Simulation summary

## orthorhombic Y-Ir-Pt-Al compound Y2IrPtAl4 (space group Amm2, orthorhombic)
DFT (r2SCAN) results
unit cell volume (Z = 2): 305.3 Å³

## orthorhombic cadmium antimonide (CdSb) (space group Pbca, orthorhombic)
MACE-MPA-0+D3(BJ) (machine-learned potential) results
unit cell volume (Z = 8): 460.5 Å³
volume per atom: 28.78 Å³

## tetragonal yttrium lithium silicide (Y2LiSi2) (space group P4/mbm, tetragonal)
DFT (r2SCAN) results
unit cell volume: 215.4 Å³
number of formula units Z: 2

## cubic BAs
r²SCAN+rVV10 results
unit cell volume: 108.9 Å³
number of atoms in the cell: 8

## CdIn2SiO6 (space group R-3)
DFT (r2SCAN) results
unit cell volume (hexagonal axes): 342.7 Å³
number of formula units Z: 3

## hexagonal Ti-Ru-Pt-Ga compound Ti2RuPtGa2 (space group P-6m2, hexagonal)
DFT-PBEsol results
unit cell volume (6 atoms): 87.43 Å³
volume per atom: 14.57 Å³

## orthorhombic CO2 (space group Pnma, orthorhombic)
MACE-MPA-0+D3(BJ) (machine-learned potential) results
remark: doubtful: it relaxed to a cell whose proportions differ from the given one's by over 8%
unit cell volume: 215.8 Å³
number of atoms in the cell: 12
volume per atom: 17.98 Å³

## Cu4HfZrTe6 (space group Cm)
DFT-PBEsol results
unit cell volume: 573.1 Å³
number of atoms in the cell: 24

## Zr4Ta4ZnAu3 (space group I4mm)
DFT (r2SCAN) results
unit cell volume (24 atoms): 455.6 Å³

## Au8Al2Sn (space group C2/m)
DFT (r2SCAN) results
unit cell volume: 395.8 Å³
number of formula units Z: 2
volume per atom: 17.99 Å³

## orthorhombic In4PBiSb2 (space group Amm2, orthorhombic)
TM results
unit cell volume: 524.4 Å³
number of formula units Z: 2
volume per atom: 32.78 Å³

## cubic V-Cr compound VCr2 (space group Fd-3m, cubic)
hybrid DFT (HSE06) results
unit cell volume: 289.4 Å³
number of formula units Z: 8
volume per atom: 12.06 Å³

## orthorhombic manganese niobium germanide (MnNb2Ge) (space group Ama2, orthorhombic)
DFT (LDA) results
unit cell volume: 234.9 Å³
number of formula units Z: 4

## GeH3Cl (space group Cmc21)
rev-vdW-DF2 results
unit cell volume: 322.6 Å³
number of atoms in the cell: 20
volume per atom: 16.13 Å³

## tetragonal indium gallium titanium phosphide (InGa2TiP4) (space group P-42m, tetragonal)
PET-OMat-S (machine-learned potential) results
unit cell volume: 181.5 Å³
number of atoms in the cell: 8

## trigonal Pb2SiAs (space group P-3m1, trigonal)
optB86b-vdW results
unit cell volume (8 atoms): 217.4 Å³

## hcp Cd (space group P6_3/mmc, hexagonal)
DFT-PBE results
unit cell volume: 44.32 Å³
number of atoms in the cell: 2
volume per atom: 22.16 Å³

## orthorhombic Al-Mo-Ir-Rh compound AlMoIrRh (space group Pmmm, orthorhombic)
hybrid DFT (HSE06) results
unit cell volume: 57.03 Å³
number of formula units Z: 1

## CeHf3Si4 (space group Pm)
DFT-PBEsol results
unit cell volume (Z = 1): 144.4 Å³
volume per atom: 18.05 Å³

## RuOF2 (space group Cmc21)
r²SCAN+rVV10 results
unit cell volume: 187.2 Å³
number of formula units Z: 4

## cubic Ba-Ga compound BaGa2 (space group Fd-3m, cubic)
SevenNet-0 (machine-learned potential) results
unit cell volume: 630.8 Å³
number of formula units Z: 8
volume per atom: 26.28 Å³

## Np2Pt2Tl (space group P4/mbm)
MACE-MPA-0 (machine-learned potential) results
remark: not the ground state
unit cell volume: 227.8 Å³
number of formula units Z: 2

## tetragonal potassium thallium fluoride (KTl3F6) (space group I4/m, tetragonal)
DFT (r2SCAN) results
unit cell volume: 382.8 Å³
number of formula units Z: 2
volume per atom: 19.14 Å³

## monoclinic rubidium molybdenum oxide (Rb2Mo2O7) (space group P2_1/c, monoclinic)
r²SCAN+rVV10 results
unit cell volume (22 atoms): 332.9 Å³